First-principles data

Calculations on ordered Rb0.5Li0.5Sn (Fd-3m) with DFT (PBE) yield a crystallographic density Dx of 3.73 g cm⁻³, an energy above the convex hull of competing phases of 38 meV/atom and a crystal binding energy relative to isolated atoms of 2.45 eV per atom. With DFT (PBEsol), we obtain for Zr3NbC4 (Pm-3m) a crystallographic density Dx of 7.026 g cm⁻³, an average nearest-neighbor distance of 2.305 angstrom, a unit-cell edge length a of 4.610 angstrom, a Zr–neighbour distance averaged over the 6 closest atoms of 2.305 angstrom and a Nb–neighbour distance averaged over the 6 closest atoms of 2.305 angstrom.